Calculated properties

With DFT-r2SCAN, we obtain for La2Mg4PdCu in Amm2, no. 38 an abs. cross section per particle volume (small sphere in water, 400–700 nm) of 22 μm²/μm³ and an abs. cross section per particle volume (small sphere in water, 700–1350 nm) of 4.7 μm²/μm³. Calculations on C9H11N3O2 in P-1, no. 2 with DFT-HSE06 yield a calculated bandgap of 4.50 eV. Calculations on Ag2Pd(SO4)2 in P-1, no. 2 with DFT-r2SCAN yield a first-order pressure coefficient of the electronic gap of -74.7 meV/GPa, a calculated dE_g/d ln V of 2.25 eV, a calculated direct band gap deformation potential ∂Eg,dir/∂ln V of 0.61 eV and a hydrostatic bulk modulus of 30.1 GPa. With DFT-r2SCAN, we obtain for Zr2AsN in P63/mmc a ρλ product along the least favorable axis of 42.7 ×10⁻¹⁶ Ω m². With r2SCAN+rVV10, we obtain for amorphous In45Zn36Sn19 oxide (remark: a learned potential made the glass) a specific heat capacity in the harmonic approximation at 500 K of 0.456 kJ/(kg K) and a specific heat capacity in the harmonic approximation at 600 K of 0.468 kJ/(kg K). Calculations on LaAg2Zn in Cmcm, no. 63 with DFT-r2SCAN yield an Im ε_inter at ħω = 3 eV of 5.2 and an Im ε_inter at ħω = 5 eV of 6.5. Calculations on ScCr2B6 in P6/mmm, no. 191 with DFT-r2SCAN yield a Sc 3d PDOS at EF (states/eV/Sc atom) of 0.14, a Cr 3d PDOS at EF (states/eV/Cr atom) of 0.60 and a B 2p PDOS at EF (states/eV/B atom) of 0.065. Calculations on Sr2CdO3 in Immm, no. 71 with DFT-HSE06 (remark: doubtful: it includes the strain energy of another functional's geometry) yield a formation energy from the elements of -2.07 eV/atom. With DFT-r2SCAN, we obtain for BaSr2CaPt in P4/mmm, no. 123 a real permittivity ε′ at 633 nm of -8.1 and an optical dielectric constant (imaginary part, 633 nm) of 7.3. Calculations on CsZnAuTe2 in Cmme with DFT-HSE06 yield a cell volume per atom of 36.0 A^3/atom. With DFT-PBEsol, we obtain for Cu2SnBi in P-3m1 (P-3m1 order with 25% unlike pairs) (remark: doubtful) a relative energy vs. the P-3m1 ordering with 50% heteroatomic pairs of -1.448 meV per atom. With PET-MAD-S 1.6 (machine-learned potential), we obtain for La2CuAuIn2Ga4 in Pmm2, no. 25 ((1,1) superlattice) an isotropic shear modulus μ (Hill approximation) of 33.96 GPa, an E_VRH of 89.32 GPa, a Poisson's ratio νH in the Hill approximation of 0.315, a polycrystalline longitudinal sound velocity of 3.926 km/s, an aggregate shear-wave velocity VS of 2.039 km/s and a Debye temperature derived from elastic moduli of 245.2 K. With DFT-r2SCAN, we obtain for Ni7Si3 in C2/m, no. 12 an average Bader volume per Ni atom of 10.7 Å³ and an average Bader volume per Si atom of 10.3 Å³. Calculations on the (10-11) facet of Ca2RhAl3 in P63/mmc, no. 194 (Ca termination above Ca and 2 Al) with DFT-r2SCAN yield a vacuum work function of 2.36 eV. Calculations on a vacancy on the oxygen sublattice (V_O) in Ba2Bi2O5 in P21/c, no. 14 (4e position (0.31, 0.73, 0.96), grown under conditions most conducive to this defect) with r2SCAN with HSE06 band edges (remark: further charges may be stable) yield a defect formation enthalpy with the Fermi energy at midgap of -0.16 eV. Calculations on Ba5Ir2 in C2/c, no. 15 with DFT-r2SCAN yield a ρλ product along the least favorable axis of 57.2 ×10⁻¹⁶ Ω m².